Computed values

| formula | space group | theory | cell volume [Å³] | number of formula units Z |
|---|---|---|---|---|
| Fe4Co9Al3 | Pm-3m, #221 | OFR2 | 178.9 | 1 |